Computed values

Crystal & Space group & Theory & Result \\
\hline
monoclinic Fe$_{4}$GeO$_{8}$ & C2/m & r2SCAN+U & mean Bader charge (Fe) 1.89 e; mean Bader charge (Ge) 2.53 e; mean Bader charge (O) -1.26 e \\
rhombohedral thallium iron titanium oxide Tl$_{2}$FeTiO$_{6}$ & R3 & r2SCAN+U & mean Bader charge (Tl) 1.40 e; mean Bader charge (Fe) 1.94 e; mean Bader charge (Ti) 2.36 e; mean Bader charge (O) -1.18 e \\
monoclinic C$_{12}$H$_{12}$AgNO$_{3}$S & P2$_{1}$ & r2SCAN+rVV10 & mean Bader charge (Ag) 0.70 e; mean Bader charge (C) 0.04 e; mean Bader charge (O) -1.39 e; mean Bader charge (N) -1.31 e; mean Bader charge (H) 0.07 e; mean Bader charge (S) 3.37 e \\
monoclinic francium aluminum arsenide Fr$_{3}$Al$_{2}$As$_{3}$ & P2$_{1}$/m & r2SCAN+rVV10 & mean Bader charge (Fr) 0.71 e; mean Bader charge (Al) 1.98 e; mean Bader charge (As) -2.03 e \\
rhombohedral thallium hafnium fluoride Tl$_{3}$HfF$_{7}$ & R3m & DFT-r2SCAN & mean Bader charge (Tl) 0.88 e; mean Bader charge (Hf) 2.91 e; mean Bader charge (F) -0.79 e \\
Rb2La2CeS6 & C2/m & r2SCAN+rVV10 & mean Bader charge (Rb) 0.82 e; mean Bader charge (La) 1.92 e; mean Bader charge (Ce) 1.98 e; mean Bader charge (S) -1.24 e \\
trigonal francium sodium manganese chloride Fr$_{3}$NaMn$_{2}$Cl$_{8}$ & P-3m1 & r2SCAN+U+rVV10 & mean Bader charge (Fr) 0.89 e; mean Bader charge (Na) 0.88 e; mean Bader charge (Mn) 1.40 e; mean Bader charge (Cl) -0.79 e \\
rhombohedral Ca-Cu-In compound CaCu$_{9}$In$_{2}$ & R-3m & DFT-r2SCAN & mean Bader charge (Ca) 1.39 e; mean Bader charge (Cu) -0.23 e; mean Bader charge (In) 0.32 e \\
Sr6Au2O & P21/c & DFT-r2SCAN & mean Bader charge (Sr) 1.15 e; mean Bader charge (Au) -2.64 e; mean Bader charge (O) -1.59 e \\
vacancy-ordered double perovskite Cs2PtCl6 & Fm-3m & r2SCAN+rVV10 & mean Bader charge (Cs) 0.87 e; mean Bader charge (Pt) 1.07 e; mean Bader charge (Cl) -0.47 e \\
monoclinic Cr$_{6}$C$_{3}$N & C2/m & DFT-r2SCAN & mean Bader charge (Cr) 1.05 e; mean Bader charge (C) -1.55 e; mean Bader charge (N) -1.63 e \\
In3Ga5 & P4/mmm & DFT-r2SCAN & mean Bader charge (In) 0.04 e; mean Bader charge (Ga) -0.03 e \\
orthorhombic Sc-Pt-Zn compound Sc$_{3}$Pt$_{3}$Zn & Cmcm & DFT-r2SCAN & mean Bader charge (Sc) 1.65 e; mean Bader charge (Pt) -1.72 e; mean Bader charge (Zn) 0.22 e \\
tetragonal Hf-Ti-Pd compound Hf$_{2}$TiPd & P4/mmm & DFT-r2SCAN & mean Bader charge (Hf) 0.63 e; mean Bader charge (Ti) 0.43 e; mean Bader charge (Pd) -1.68 e \\
orthorhombic ordered SrGe$_{0.25}$Si$_{0.75}$ & Pmm2 & DFT-r2SCAN & mean Bader charge (Sr) 1.29 e; mean Bader charge (Ge) -1.36 e; mean Bader charge (Si) -1.27 e \\
rhombohedral Sr-La-Ru compound SrLa$_{2}$Ru & R-3m & DFT-r2SCAN & mean Bader charge (Sr) 0.15 e; mean Bader charge (La) 0.83 e; mean Bader charge (Ru) -1.81 e \\
hexagonal zirconium nickel arsenide Zr$_{5}$NiAs$_{3}$ & P6$_{3}$/mcm & DFT-r2SCAN & mean Bader charge (Zr) 1.25 e; mean Bader charge (Ni) -1.25 e; mean Bader charge (As) -1.67 e \\
trigonal bismuth nickel selenide BiNi$_{2}$Se$_{3}$ & P-3m1 & DFT-r2SCAN & mean Bader charge (Bi) 0.73 e; mean Bader charge (Ni) 0.34 e; mean Bader charge (Se) -0.47 e \\
monoclinic yttrium copper sulfide Y$_{6}$Cu$_{2}$S & P2$_{1}$/c & DFT-r2SCAN & mean Bader charge (Y) 1.11 e; mean Bader charge (Cu) -2.43 e; mean Bader charge (S) -1.78 e \\
WK$_3$Br$_2$Cl$_6$ & C2/m & r2SCAN+U+rVV10 & mean Bader charge (K) 0.86 e; mean Bader charge (W) 2.38 e; mean Bader charge (Br) -0.82 e; mean Bader charge (Cl) -0.56 e \\
orthorhombic zinc palladium gold oxide ZnPd$_{2}$AuO$_{6}$ & Cmmm & DFT-r2SCAN & mean Bader charge (Zn) 1.38 e; mean Bader charge (Pd) 1.40 e; mean Bader charge (Au) 1.18 e; mean Bader charge (O) -0.89 e \\
CeCu2Ge2 & I4/mmm & DFT-r2SCAN & mean Bader charge (Ce) 1.51 e; mean Bader charge (Cu) -0.15 e; mean Bader charge (Ge) -0.60 e \\
orthorhombic barium nickel arsenide BaNi$_{5}$As$_{2}$ & Immm & DFT-r2SCAN & mean Bader charge (Ba) 1.18 e; mean Bader charge (Ni) -0.03 e; mean Bader charge (As) -0.51 e \\
rhombohedral Na$_{3}$CeSb$_{3}$Se$_{8}$ & R-3m & r2SCAN+rVV10 & mean Bader charge (Na) 0.85 e; mean Bader charge (Ce) 1.82 e; mean Bader charge (Sb) 1.09 e; mean Bader charge (Se) -0.96 e \\